First-principles data

We ran DFT (r2SCAN) on As1 Be1 Na1 (No. 194) and found that its vibrational entropy (50 K) is 6.6 J/(mol K), its vibrational entropy (100 K) is 25.2 J/(mol K), its vibrational entropy (200 K) is 57.0 J/(mol K), its vibrational entropy (298 K) is 81.0 J/(mol K), its vibrational entropy (600 K) is 128.4 J/(mol K) and its vibrational entropy (1000 K) is 165.6 J/(mol K). We ran r²SCAN+U on alpha-MnMoO4-type chromium vanadate (CrVO4) and found that its vibrational entropy (50 K) is 4.2 J/(mol K), its vibrational entropy (100 K) is 19.8 J/(mol K), its vibrational entropy (200 K) is 60.6 J/(mol K), its vibrational entropy (298 K) is 97.8 J/(mol K), its vibrational entropy (600 K) is 183.0 J/(mol K) and its vibrational entropy (1000 K) is 254.4 J/(mol K).